Li3V2O5 in C2/m (pair: Li V) was studied in a learned potential, where its lowest energy to swap two atoms with a machine-learned force field (MLFF-optimized cells, not reoptimized by DFT) equals -0.01 eV and its MLIP energy of the most stable alternative ordering relative to the crystal (smallest cells, or any cell if clearly below the crystal, relaxed with the MLIP but not DFT) equals -18 meV atom⁻¹.